zinc tin oxide Zn3Sn2O7 (Cmc2_1) / GW (G0W0 from r2SCAN) / calculated E_g: 3.4 eV
BaPtSn intermetallic (C2/m) / r²SCAN / elastic constant C46: 5.8 GPa
C14H10BrNS (P-1) / r2SCAN+rVV10 / elastic constant C24: 0.0 GPa / elastic constant C25: 4.2 GPa / elastic constant C26: -0.3 GPa / elastic constant C34: -0.2 GPa / elastic constant C35: 1.6 GPa / elastic constant C36: 1.1 GPa
strontium zinc bromide SrZnBr4 (I4_1/a) / r2SCAN+rVV10 shifted to the HSE06 gap / n(0): 1.88 / ion-clamped dielectric constant: 3.53 / refractive index at 589 nm: 1.92 / long-wavelength refractive-index anisotropy: 0.024 / birefringence at 589 nm: 0.027 / constringence: 31
ZrTi2V (P4/mmm) / r²SCAN / spectral position of the reflectivity minimum: 520 nm / dip reflectance: 50 %
rutile-type IrO2, -1% [100] uniaxial strain / r²SCAN / c-axis length: 3.164 Å / calculated density: 11.71 g/cm3 / mean nearest-neighbor separation: 1.957 Å / shortest Ir nearest-neighbour distance: 1.957 Å / maximum distance from Ir to its first-shell neighbors: 1.993 Å / mean strain normal to the load axis: 0.425 %; vs expt.: unstrained IrO2 (rutile, P42/mnm): a = 4.499, c = 3.155 Å; unstrained IrO2 (tetragonal, P42/mnm): density 11.7 g/cm³ (298 K)
Fe8Co2Ga intermetallic (C2/m), (50-1) surface plane / r²SCAN / surface energy γ: 2.5 J/m2
Zr2AgIn intermetallic (I4/mmm), V_Ag^0, 32-atom supercell / HSE / density of states within about 0.4 eV of the Fermi energy: 0.815 states/eV per atom
Cs2SnI3Br (I4mm) / r2SCAN+D3(BJ) / calculated E_g^dir: 1.125 eV
tetragonal spinel ZnMn2O4 / PBE+D3 / spin magnetic moment μ_S on the manganese atom: 3.08 μB
LaOI (P4/nmm), 600 K / r2SCAN+rVV10 / third- to second-order force ratio F_3/F_2 in percent at classical thermal displacements: 21 / four-phonon percentage of the total scattering rate of heat-carrying phonons: 16 / tunnelling contribution as a percentage of thermal conductivity: 4
C3H9BF3P (P2_1/m) / r2SCAN+rVV10 shifted to the HSE06 gap / n(0): 1.55 / ion-clamped dielectric constant: 2.39 / refractive index at 589 nm: 1.56 / long-wavelength refractive-index anisotropy: 0.005 / birefringence at 589 nm: 0.005 / constringence: 68
Cs2AuH (R-3m) / GGA-PBEsol / min. optical phonon freq. at Γ (imag. as negative): 41.81 1/cm / mean clamped-ion dielectric constant: 4.052 / direction-averaged n(0): 2.013
calcium tantalum oxide Ca3Ta2O8 (C2/c), mobile electrons / r2SCAN + SOC (remark: The electrons are so heavy that they may hop rather than move in bands, which the calculation assumes) / thermopower S with 1e+18 carriers/cm³ at 600 K: -802 μV K⁻¹ / thermopower S with 1e+19 carriers/cm³ at 600 K: -604 μV K⁻¹ / thermopower S with 1e+20 carriers/cm³ at 600 K: -406 μV K⁻¹ / thermopower S with 1e+21 carriers/cm³ at 600 K: -209 μV K⁻¹
SrY2Al2Ge2Te3 (Cm) / r2SCAN+rVV10 / cell volume per atom: 29 Å3/atom
MoRu3 (P63/mmc) / r²SCAN / average linear thermal expansivity at room temperature: 6.9 ×10⁻⁶ K⁻¹ / average linear thermal expansion coefficient between 300 and 1000 K: 7.3 ×10⁻⁶ K⁻¹ / direction-averaged linear thermal expansivity at room temperature from a full quasi-harmonic calculation: 7.2 ×10⁻⁶ K⁻¹ / electronic thermal expansion coefficient α_el: 0.1 ×10⁻⁶ K⁻¹ / average Gruneisen parameter at room temperature: 2.28 / thermal pressure coefficient γ_V at room temperature: 6.5 MPa/K
NdCu2Ge2 (I4/mmm), neutral Ge vacancy, Ge-rich / r²SCAN / unrelaxed E_form: 2.39 eV / change in total magnetic moment excluding 4f moments: 0.0 μB
iron cobalt silicide Fe3Co9Si4 (Cmmm) / r²SCAN / shear modulus of elasticity: 119 GPa / Young's modulus (Y): 306 GPa
potassium vanadium chloride KVCl5 (Imm2) / r2SCAN+U+rVV10 shifted to the HSE06 gap / real part of the refractive index for E ∥ a at 589 nm: 1.88 / n_b(589 nm): 1.84 / refractive index at 589 nm for light polarized along c: 1.78
CuBO2 (I-42d), Ni on Cu's site / r2SCAN with HSE06 band edges / no-phonon line energy for hole trapping by the defect in charge state 0: 1.55 eV / relaxation energy E_rel (hole capture, initial charge 0): 0.35 eV / classical hole capture barrier (q = 0): 1.03 eV / photoluminescence peak energy for radiative recombination of a valence-band hole with the defect in charge state 0: 1.20 eV
C16H12CdN2O8 (P2/c) / HSE / calculated E_g: 4.0 eV
erbium nickel silicide ErNi3Si (I4mm), (001) surface plane, NM calculation / r²SCAN / surface energy γ: 2.0 J/m2
AlGeS2 (R-3m) / GGA-PBEsol / bulk modulus: 69 GPa
cesium copper neptunium chloride Cs3Cu2NpCl9 (P-3m1) / r2SCAN+U+rVV10 / cell volume per atom: 28 Å3/atom
K2Zn(NH2)4 (P-1) / r²SCAN / zz component of the Zn electric-field-gradient tensor in its principal axis system: -1.65 ×10²¹ V/m² / η of the EFG at Zn: 0.36 / Zn quadrupolar coupling constant C_Q (absolute value): 4.88 MHz / Zn NQR frequency ν_NQR (highest line): 1.43 MHz
CuAl intermetallic (P4/mmm) / r²SCAN / min. optical phonon freq. at Γ (imag. as negative): 252.1 1/cm
RbCuC2 (P4/mmm), (110) surface, 6.3 Å film / optB88-vdW / surface ionization energy: 4.6 eV
thorium beryllium boride Th2BeB10 (Pbam) / r²SCAN / calculated density: 7.45 g/cm3 / energy above the lowest-energy combination of other phases: -50 meV atom⁻¹ / cohesive energy: 6.53 eV/atom / DOS at the Fermi level: 0.15 per eV per atom
Hf2NiPd intermetallic (C2/m) / r²SCAN / ε_1 at 633 nm: -1.4 / optical dielectric constant (imaginary part, 633 nm): 19
Nb3Rh intermetallic (Fm-3m) / r²SCAN / Nb-4d N(E_F) per eV per Nb atom: 0.50 / Rh-4d N(E_F) per eV per Rh atom: 0.61
iron cobalt boride FeCoB (Fmmm), double counting: fixed, bands: r2scan, kelvin: 300 / r2SCAN+DMFT at 300 K with a fixed double counting / proportion of states on the magnetic ions at the poorer edge of the DMFT band gap, defined as 0 if the gap is absent or set by a broad band: 0.00 %
Mg3Hf2Zr2 intermetallic (Cmmm) / r²SCAN / zz component of the Hf electric-field-gradient tensor in its principal axis system: 4.87 ×10²¹ V/m² / η of the EFG at Hf: 0.71 / Hf quadrupolar coupling constant C_Q (absolute value): 397 MHz / Hf NQR frequency ν_NQR (highest line): 80.5 MHz / zz component of the Zr electric-field-gradient tensor in its principal axis system: -2.09 ×10²¹ V/m² / η of the EFG at Zr: 0.94